First-principles data

We ran r2SCAN on LaSO4Cl (space group P2_1/c, #14) and found that its Fröhlich coupling constant α for holes is 8.01 and its average energy of the polar longitudinal-optic modes is 39 meV.
We ran r2SCAN on Bi2Ni2TiMg (space group I-42d, #122) and found that its Fröhlich coupling constant α for holes is 0.129, its hole polaron stabilization energy is 3.7 meV and its average energy of the polar longitudinal-optic modes is 28 meV.
We ran r2SCAN on Al3CuAs2Se2 (space group P-4m2, #115) and found that its Fröhlich coupling constant α for holes is 0.471, its hole polaron stabilization energy is 21 meV and its average energy of the polar longitudinal-optic modes is 43 meV.
We ran r2SCAN on WLu6O12 (space group R-3, #148) and found that its Fröhlich coupling constant α for holes is 4.88, its hole polaron stabilization energy is 347 meV and its average energy of the polar longitudinal-optic modes is 66 meV.
When ordered BeGeAs1.5P0.5 (space group C2, #5) is calculated with r2SCAN, the Fröhlich coupling constant α for holes is 0.100, the hole polaron stabilization energy is 4.0 meV and the average energy of the polar longitudinal-optic modes is 40 meV.
When Mo3Se2S4 (space group P-6m2, #187) is calculated with r2SCAN+rVV10 and r2SCAN, the Fröhlich coupling constant α for holes is 0.021, the hole polaron stabilization energy is 0.83 meV and the effective mass of the hole polaron is 0.94 m₀.
When ZnTiO3 (space group Cmc21) is calculated with r2SCAN, the Fröhlich coupling constant α for holes is 3.91, the hole polaron stabilization energy is 274 meV and the average energy of the polar longitudinal-optic modes is 66 meV.
We ran r2SCAN on SnZrKF7 (space group Pmna, #53) and found that its Fröhlich coupling constant α for holes is 10.6 and its average energy of the polar longitudinal-optic modes is 46 meV.
We ran r2SCAN on KMoO3(IO3) (space group P21/c) and found that its Fröhlich coupling constant α for holes is 6.90 and its average energy of the polar longitudinal-optic modes is 48 meV.
When La4SiO8 (space group Pnma, #62) is calculated with r2SCAN, the Fröhlich coupling constant α for holes is 6.82 and the average energy of the polar longitudinal-optic modes is 58 meV.
We ran r2SCAN on BaNpO4(OH)·H2O (space group P-1, #2) and found that its Fröhlich coupling constant α for holes is 7.41 and its average energy of the polar longitudinal-optic modes is 44 meV.
When ordered W0.75Mo0.25TeSe (space group P3m1, #156) is calculated with r2SCAN+rVV10 and r2SCAN, the Fröhlich coupling constant α for holes is 0.059, the hole polaron stabilization energy is 1.7 meV and the effective mass of the hole polaron is 0.83 m₀.
When C10H8O6Zn (space group C2/c) is calculated with r2SCAN+rVV10 and r2SCAN, the Fröhlich coupling constant α for holes is 6.23 and the average energy of the polar longitudinal-optic modes is 42 meV.